Simulation summary

At the vdW-DF3-opt1 level, NbZr₂S₃Te₃ (#8) shows a volume of 24.7 Å³ per atom.